Calculated properties

* CaZn4Al2 [I4/mmm, No. 139]: r²SCAN+D3(BJ)-ATM unit-cell volume 234.6 Å³, number of atoms in the cell 14
* GePbSi2C3Sn [Cm, No. 8]: hybrid DFT (HSE06) unit-cell volume 250.9 Å³, number of formula units Z 2
* CsGeClF2 [P21/m]: r²SCAN+rVV10 unit-cell volume (10 atoms) 249.9 Å³
* InGeSb2 [R-3m, No. 166]: OFR2 unit-cell volume (hexagonal axes, Z = 3) 306.5 Å³
* arsenic(III) oxychloride [P2_1, No. 4]: DFT (r2SCAN) unit-cell volume (Z = 2) 142.2 Å³, volume per atom 23.70 Å³
* Mn2SiO5 [C2/c, No. 15]: DFT (r2SCAN) unit-cell volume (32 atoms) 357.8 Å³
* TiMoSi4C6 [Pmm2, No. 25]: MACE-MPA-0 (machine-learned potential) unit-cell volume 134.9 Å³, number of formula units Z 1
* C40 vanadium disilicide [P6_222, No. 180]: OFR2 unit-cell volume (9 atoms) 112.2 Å³
* Sr3P4 [Fdd2]: DFT (PBE) unit-cell volume (56 atoms) 1488 Å³
* HgBe2SeTe2 [Imm2, No. 44]: PET-MAD-S 1.6+D3(BJ) (machine-learned potential) unit-cell volume (Z = 2) 290.2 Å³
* Rb2Bi2US6 [C2/m]: r²SCAN+rVV10 unit-cell volume 669.0 Å³, number of formula units Z 2, volume per atom 30.41 Å³
* Ge2BiSb3Te8 [Pm, No. 6]: rev-vdW-DF2 unit-cell volume 441.7 Å³, number of atoms in the cell 14
* La5Ta2O12 [C2/m]: MACE-MPA-0 (machine-learned potential) unit-cell volume 598.9 Å³, number of formula units Z 2
* BaCa5Ga2O2 [I4/mmm, No. 139]: vdW-DF3-opt1 unit-cell volume 449.9 Å³, number of formula units Z 2
* TlLaO2Cl2 [P4mm, No. 99]: r²SCAN+rVV10 unit-cell volume 109.1 Å³, number of formula units Z 1
* SrCaN12 [F222]: SevenNet-l3i5 (machine-learned potential) unit-cell volume 818.8 Å³, number of atoms in the cell 56
* Y2ZnPd3 [R-3m, No. 166]: HISS unit-cell volume (hexagonal axes, 18 atoms) 338.2 Å³
* Ba2HgAsP [Cmc2_1, No. 36]: MACE-MPA-0 (machine-learned potential) unit-cell volume (Z = 4) 648.6 Å³, volume per atom 32.43 Å³
* Cd3HgS3Se [P4/mmm, No. 123]: DFT (r2SCAN) unit-cell volume 170.3 Å³, number of atoms in the cell 8, volume per atom 21.28 Å³
* AcSI [Pnma, No. 62]: DFT (r2SCAN) unit-cell volume 382.2 Å³, number of atoms in the cell 12
* MgZn4STe4 [I-4m2, No. 119]: DFT (r2SCAN) unit-cell volume 550.1 Å³, number of atoms in the cell 20, volume per atom 27.51 Å³
* NiPd5 [P-62m, No. 189]: DFT (PBEsol) (remark: doubtful: two programs disagree under PBEsol) unit-cell volume 84.28 Å³, number of atoms in the cell 6
* vasilite (Pd16S7): DFT (r2SCAN) unit-cell volume 725.9 Å³, number of atoms in the cell 46
* Co4Al3Sn [R-3m, No. 166]: DFT (r2SCAN) unit-cell volume (hexagonal axes) 297.1 Å³, number of formula units Z 3